Simulation summary

[r2SCAN+U] Cu3Ge2Nb2O12 (C2/m), (021) surface (remark: may be polar): surface energy γ = 1.30 J/m2
[r2SCAN with HSE06 band edges] Zr3SiO8 (I-42m), Al on Si's site: transition level ε(+/-) measured from the VBM = 0.81 eV, transition level ε(+/-) measured down from the CBM = 4.85 eV